At the r2SCAN meta-GGA level, Sc3C2 (R-3c, No. 167) shows an elastic stiffness C11 of 212 GPa, an elastic stiffness C12 of 98.7 GPa, an elastic stiffness C13 of 81.5 GPa, an elastic stiffness C33 of 232 GPa, an elastic stiffness C44 of 70.2 GPa and an elastic stiffness C14 of 0.2 GPa. At the r2SCAN+rVV10 level, amorphous Sn12Ge25Te63 (remark: a learned potential made the glass; its conductivities tend to be high) shows a minimum thermal conductivity at room temperature (Cahill-Pohl model) of 0.27 W m⁻¹ K⁻¹, a high-temperature amorphous limit of thermal conductivity (Cahill–Pohl) of 0.27 W m⁻¹ K⁻¹, a longitudinal sound velocity of 2.41 km/s and a shear-wave velocity VS of 1.30 km/s. According to r2SCAN meta-GGA, YTa2N4 (Cmcm, No. 63) has a bulk modulus of 268 GPa. According to r2SCAN meta-GGA, CaZrSi2O7 (C2, No. 5) (remark: signs depend on the cell's orientation) has an electronic part of the linear electro-optic coefficient r41 of 0.52 pm/V, an electronic part of the linear electro-optic coefficient r43 of -0.34 pm/V, an electronic part of the linear electro-optic coefficient r32 of -0.36 pm/V, an electronic part of the linear electro-optic coefficient r63 of 0.51 pm/V, an electronic part of the linear electro-optic coefficient r52 of 0.53 pm/V and an electronic part of the linear electro-optic coefficient r22 of 0.53 pm/V. According to r2SCAN+rVV10, Rb2NaBP2 (C2/m, No. 12) has an energy separation between the two highest valence bands of 0.05 eV. At the r2SCAN+rVV10 level, Li2S(110) [Fm-3m] on CsPbBr3(010) [Pnma] shows a separation work of 0.603 J m-2, a minimum distance across the interface d_min of 2.48 Å and an interfacial dipole of -0.513 eV. According to r2SCAN+rVV10, Ca2Cu (Pnma, No. 62) has a one-dimensional rms displacement of Ca atoms at 298 K of 0.131 Å and a one-dimensional rms displacement of Cu atoms at 298 K of 0.128 Å. According to r2SCAN meta-GGA, CaInAlS4 (Cmcm, No. 63) has a conduction-band Fröhlich electron–phonon coupling constant of 1.38, a polaronic binding energy of a conduction electron of 45 meV, an electron polaron effective mass of 0.39 m0, a Frohlich coupling strength for holes of 3.16, a hole polaron stabilization energy of 116 meV and a mean longitudinal optical phonon energy of 33 meV. At the r2SCAN+rVV10 level, FrAmTe4 (P4/nbm) shows an occupied Te 5p band centre relative to EF of -2.28 eV. At the PBEsol+DMFT level, TaPd2Ni (I4/mmm, No. 139) shows a largest local d moment surviving at long times in the paramagnet of 0.057 Bohr magnetons, a maximum short-time (τ = 0) d-shell moment of 1.007 Bohr magnetons and a quasiparticle mass enhancement of 1.149. According to r2SCAN meta-GGA, Ca2Ni4AlSn3 (P-4m2, No. 115) has a width of the hyperbolic region of 0.00 eV and an average interband ε₂ between 800 and 2500 nm of 30. At the r2SCAN+rVV10 shifted to the HSE06 gap level, layered monoclinic GeSe2 shows a computed excess of the optical onset over the energy gap of 0.24 eV, a photon energy at which the direct absorption coefficient reaches 10 μm⁻¹ of 3.05 eV, a direct absorption coefficient at 589 nm of 0.00 per μm and an ideal PCE at 0.5 μm absorber thickness (direct transitions only) of 9.4 %. According to r2SCAN+rVV10, orthorhombic ZnAs has a magnetic moment of 0.00 μ_B/atom. According to r2SCAN meta-GGA, TiRhAs (F-43m, No. 216) has a low-frequency dielectric constant of 24.7. At the GGA-PBEsol level, HfPdGe (F-43m, No. 216) shows a computed smallest valence-to-conduction band gap at the same k-point of 1.487 eV. At the GGA-PBEsol level, InAl4AsSb4 (R3m, No. 160) shows a bulk modulus of 53 GPa. According to r2SCAN shifted to the HSE06 gap, Fr2TlLuF6 (Fm-3m, No. 225) has a RI (long-wavelength limit) of 1.63, a high-frequency relative permittivity of 2.64, an index of refraction at 589 nm of 1.64, an Abbe number Vd of 49, a photon energy at which the direct absorption coefficient reaches 1 μm⁻¹ of 6.32 eV and a computed excess of the optical onset over the energy gap of 0.36 eV. At the r2SCAN meta-GGA level, La2RuC4 (Ibam, No. 72) shows an elastic stiffness C11 of 241 GPa, an elastic stiffness C12 of 121 GPa, an elastic stiffness C13 of 71.7 GPa, an elastic stiffness C22 of 173 GPa, an elastic stiffness C23 of 55.0 GPa and an elastic stiffness C33 of 271 GPa. According to r2SCAN meta-GGA, Y2CuTiS5 (Cmc21, No. 36) has a Ps of 27.1 μC/cm², a switching energy barrier ΔE (upper limit) of 99.5 meV per atom, a polar well depth ΔE per atom (upper bound) of 99.5 meV per atom, an upper bound on the ideal switching field of 77.8 MV/cm and an E_nonpolar − E_polar of 99.5 meV per atom. At the r2SCAN with HSE06 band edges level, the Li_i defect in Cs3ZnH5 (I4/mcm, No. 140) (remark: further charges may be stable) shows a number of singly occupied orbitals in the +1 charge state of 0.00 and a number of singly occupied orbitals in the 0 charge state of 1. At the HSE06 with spin–orbit coupling level, Al0.6875Ga0.3125N/In0.25Al0.75N on GaN(0001) shows a computed band gap Eg of the first layer of 4.447 eV and a computed band gap Eg of the second layer of 3.569 eV. At the r2SCAN+rVV10 level, Mn3AlTe6 (Pm) (remark: without LO-TO splitting) shows a highest Γ-point phonon frequency of 334 cm-1. At the r2SCAN+rVV10 level, Na3LiCd2Bi2O (Immm, No. 71) shows an atomic volume of 22.1 A^3/atom. At the r2SCAN meta-GGA level, Ta3V3Ir2 (R32, No. 155) shows a ħω_p (intraband, unscreened) of 3.75 eV, a lowest plasmon energy of 23.52 eV, a −ε1/ε2 at 633 nm of 0.09, a fraction of incident sunlight absorbed by an opaque specimen of 35 %, a T_lum (film thickness 10 nm) of 11 % and a width of the hyperbolic region of 0.00 eV.